At the r2SCAN level, B2 ScZn (space group Pm-3m) shows a vibrational entropy (50 K) of 7.2 J/(mol K), a vibrational entropy (100 K) of 24.2 J/(mol K), a vibrational entropy (200 K) of 51.8 J/(mol K), a vibrational entropy (298 K) of 70.2 J/(mol K), a vibrational entropy (600 K) of 104.0 J/(mol K) and a vibrational entropy (1000 K) of 129.4 J/(mol K). At the r2SCAN+rVV10 level, stannite Cu2HgSiTe4 (space group I-42m) shows a vibrational entropy (50 K) of 63.2 J/(mol K), a vibrational entropy (100 K) of 144.8 J/(mol K), a vibrational entropy (200 K) of 258.4 J/(mol K), a vibrational entropy (298 K) of 332.8 J/(mol K), a vibrational entropy (600 K) of 468.8 J/(mol K) and a vibrational entropy (1000 K) of 569.6 J/(mol K). According to r2SCAN+rVV10, Sr5As2OSe (space group Cmc2_1, No. 36) has a vibrational entropy (50 K) of 48.6 J/(mol K), a vibrational entropy (100 K) of 137.7 J/(mol K), a vibrational entropy (200 K) of 265.5 J/(mol K), a vibrational entropy (298 K) of 349.2 J/(mol K), a vibrational entropy (600 K) of 502.2 J/(mol K) and a vibrational entropy (1000 K) of 615.6 J/(mol K). According to r2SCAN+U, Ba3CrSn2O9 (space group C2/m, No. 12) has a vibrational entropy (50 K) of 21 J/(mol K), a vibrational entropy (100 K) of 86 J/(mol K), a vibrational entropy (200 K) of 226 J/(mol K), a vibrational entropy (298 K) of 340 J/(mol K), a vibrational entropy (600 K) of 574 J/(mol K) and a vibrational entropy (1000 K) of 759 J/(mol K). At the r2SCAN level, rocksalt TiC (space group Fm-3m, No. 225) shows a vibrational entropy (50 K) of 0.2 J/(mol K), a vibrational entropy (100 K) of 2.6 J/(mol K), a vibrational entropy (200 K) of 13.0 J/(mol K), a vibrational entropy (298 K) of 24.6 J/(mol K), a vibrational entropy (600 K) of 52.6 J/(mol K) and a vibrational entropy (1000 K) of 76.6 J/(mol K). In experiments on it, the standard entropy is 24.2 J/(mol K) (298 K). According to r2SCAN+U, Sr2CrVO6 (space group Fm-3m, No. 225) has a vibrational entropy (50 K) of 10 J/(mol K), a vibrational entropy (100 K) of 46 J/(mol K), a vibrational entropy (200 K) of 128 J/(mol K), a vibrational entropy (298 K) of 199 J/(mol K), a vibrational entropy (600 K) of 351 J/(mol K) and a vibrational entropy (1000 K) of 473 J/(mol K). According to r2SCAN, CrB2 (space group P6_3/mmc, No. 194) has a vibrational entropy (50 K) of 0.3 J/(mol K), a vibrational entropy (100 K) of 2.7 J/(mol K), a vibrational entropy (200 K) of 15.0 J/(mol K), a vibrational entropy (298 K) of 29.7 J/(mol K), a vibrational entropy (600 K) of 68.1 J/(mol K) and a vibrational entropy (1000 K) of 102.6 J/(mol K). In experiments on CrB2 (P6/mmm), the standard entropy is 38.95 J/(mol K) (298 K). At the r2SCAN+U+rVV10 level, MnS2O6F2 (space group P-3, No. 147) shows a vibrational entropy (50 K) of 28 J/(mol K), a vibrational entropy (100 K) of 77 J/(mol K), a vibrational entropy (200 K) of 160 J/(mol K), a vibrational entropy (298 K) of 224 J/(mol K), a vibrational entropy (600 K) of 371 J/(mol K) and a vibrational entropy (1000 K) of 497 J/(mol K). According to r2SCAN, MgPdO3 (space group R3c, No. 161) has a vibrational entropy (50 K) of 2.0 J/(mol K), a vibrational entropy (100 K) of 11.5 J/(mol K), a vibrational entropy (200 K) of 42.0 J/(mol K), a vibrational entropy (298 K) of 73.0 J/(mol K), a vibrational entropy (600 K) of 146.0 J/(mol K) and a vibrational entropy (1000 K) of 206.0 J/(mol K). According to r2SCAN, Y3AuO6 (space group P-1, No. 2) has a vibrational entropy (50 K) of 14 J/(mol K), a vibrational entropy (100 K) of 52 J/(mol K), a vibrational entropy (200 K) of 136 J/(mol K), a vibrational entropy (298 K) of 208 J/(mol K), a vibrational entropy (600 K) of 362 J/(mol K) and a vibrational entropy (1000 K) of 484 J/(mol K). According to r2SCAN, K3GeO3(NH2) (space group P-1) has a vibrational entropy (50 K) of 23 J/(mol K), a vibrational entropy (100 K) of 74 J/(mol K), a vibrational entropy (200 K) of 161 J/(mol K), a vibrational entropy (298 K) of 227 J/(mol K), a vibrational entropy (600 K) of 363 J/(mol K) and a vibrational entropy (1000 K) of 475 J/(mol K). At the r2SCAN+rVV10 level, beta-HfNBr (space group R-3m) shows a vibrational entropy (50 K) of 7.2 J/(mol K), a vibrational entropy (100 K) of 26.1 J/(mol K), a vibrational entropy (200 K) of 57.3 J/(mol K), a vibrational entropy (298 K) of 80.1 J/(mol K), a vibrational entropy (600 K) of 126.9 J/(mol K) and a vibrational entropy (1000 K) of 163.5 J/(mol K). According to r2SCAN, K3Gd(BH4)6 (space group P2_1/c, No. 14) has a vibrational entropy (50 K) of 61 J/(mol K), a vibrational entropy (100 K) of 160 J/(mol K), a vibrational entropy (200 K) of 333 J/(mol K), a vibrational entropy (298 K) of 469 J/(mol K), a vibrational entropy (600 K) of 785 J/(mol K) and a vibrational entropy (1000 K) of 1095 J/(mol K). According to r2SCAN, Mo3S4 (space group P-1) has a vibrational entropy (50 K) of 7.0 J/(mol K), a vibrational entropy (100 K) of 35.7 J/(mol K), a vibrational entropy (200 K) of 105.0 J/(mol K), a vibrational entropy (298 K) of 161.0 J/(mol K), a vibrational entropy (600 K) of 273.7 J/(mol K) and a vibrational entropy (1000 K) of 361.2 J/(mol K). At the r2SCAN+U level, In2AlVO6 (space group R3, No. 146) shows a vibrational entropy (50 K) of 8 J/(mol K), a vibrational entropy (100 K) of 35 J/(mol K), a vibrational entropy (200 K) of 106 J/(mol K), a vibrational entropy (298 K) of 173 J/(mol K), a vibrational entropy (600 K) of 321 J/(mol K) and a vibrational entropy (1000 K) of 443 J/(mol K). At the r2SCAN level, Ca3IrN3 (space group Cmcm, No. 63) shows a vibrational entropy (50 K) of 9.8 J/(mol K), a vibrational entropy (100 K) of 41.3 J/(mol K), a vibrational entropy (200 K) of 107.8 J/(mol K), a vibrational entropy (298 K) of 161.0 J/(mol K), a vibrational entropy (600 K) of 270.2 J/(mol K) and a vibrational entropy (1000 K) of 356.3 J/(mol K).